At the r²SCAN+rVV10 with HSE06 band edges level, Bi_F in BiMgBaF (#129) shows a zero-phonon line energy E_ZPL for capture of an electron by the defect with charge +1 of 0.92 eV, a lattice reorganization energy λ (e⁻ capture, initial q = +1) of 0.48 eV, an average phonon energy for electron capture in charge state +1 of 11 meV, a classical barrier for nonradiative electron capture in the +1 charge state of 0.10 eV, a luminescence band maximum for radiative capture of an electron by the defect with charge +1 of 0.44 eV and an emission linewidth at 300 K for electron capture by the +1 charge state of 0.37 eV.